r²SCAN+SOC gives Sn2SSe [Pmm2] a conventional cell volume of 105.3 Å³ and a number of atoms in the cell of 4.
PBE+U gives Ca2VFeO5 [Cc] a volume of the unit cell (36 atoms) of 467.3 Å³.
DFT-PBEsol predicts that Au5Zn2Al2 [C2/m] has a cell volume of 295.5 Å³ and a number of atoms in the cell of 18.
DFT-PBEsol predicts that molybdomenite (lead selenite) has a unit cell volume (Z = 2) of 156.4 Å³.
DFT-PBEsol gives TiCuAl [I4mm] a unit cell volume (Z = 2) of 84.58 Å³.
DFT-HSE06 gives MgAl2O4 spinel [Fd-3m] a unit cell volume (Z = 8) of 527.0 Å³.
PET-MAD-S 1.6 (machine-learned potential) gives GaAl2PAs2 [I-4m2] a cell volume of 265.0 Å³ and a number of formula units Z of 2.
DFT-r2SCAN predicts that Y6TeO12 [R-3] has a conventional cell volume (hexagonal axes, Z = 3) of 774.1 Å³ and a volume per atom of 13.58 Å³.